| Crystal | Symmetry | Functional | Result |
|---|---|---|---|
| TaNbO5 | P21/m | PET-MAD-S 1.6 (machine-learned potential) | conventional cell volume 194.4 Å³; number of atoms in the cell 14 |
| monoclinic Ga₄As₃Sb | Cm, no. 8 | PBEsol | conventional cell volume (32 atoms) 769.9 Å³; volume per atom 24.06 Å³ |
| tetragonal Ba₂ZrTiO₆ | P4/mmm, no. 123 | PBEsol | conventional cell volume 136.2 Å³; number of formula units Z 1 |
| Nb2WCN2 | P3m1 | PBEsol | conventional cell volume (6 atoms) 63.39 Å³ |
| TiCoZn2 | Fm-3m | PBE | conventional cell volume (16 atoms) 214.6 Å³ |
| SrCaPtAu | F-43m | r²SCAN | conventional cell volume (Z = 4) 385.3 Å³; volume per atom 24.08 Å³ |
| Cd2SeTe | P3m1 | Stillinger-Weber (force field) | conventional cell volume 122.9 Å³; number of formula units Z 1 |
| orthorhombic NiTi | Pnma, no. 62 | SevenNet-l3i5 (machine-learned potential) | conventional cell volume (8 atoms) 109.8 Å³ |
| orthorhombic ZrTi₃N₄ | Cmmm, no. 65 | GFN1-xTB (tight binding) | conventional cell volume 149.4 Å³; number of atoms in the cell 16 |
| C2H6N4O2 | P21/c | r²SCAN+rVV10 | conventional cell volume (28 atoms) 224.5 Å³ |
| trigonal Co₂Al₂Ge | P3̄m1, no. 164 | SevenNet-l3i5 (machine-learned potential) | conventional cell volume 67.76 Å³; number of atoms in the cell 5 |
| CoCuAl | F-43m | MACE-MPA-0 (machine-learned potential) | conventional cell volume 171.0 Å³; number of formula units Z 4; volume per atom 14.25 Å³ |